Computed values

| Compound | Method | Remark | Metal work function after separation from the dielectric [eV] | Unrelaxed work of separation [J m⁻²] |
|---|---|---|---|---|
| tungsten mononitride/a-ZrO2 stack | r2SCAN | a learned potential made the glass | 4.26 | 2.48 |
| crystalline Ir3Al/a-HfSiO4 stack, interfacial oxygen 7 nm⁻² | r2SCAN | a learned potential made the glass | 5.332 | 2.587 |
| Au3Ca/a-Al2O3 stack | r2SCAN | a learned potential made the glass | 2.78 | 1.64 |
| Cd3Ta on amorphous HfO2 | r2SCAN | a learned potential made the glass | 3.80 | 0.950 |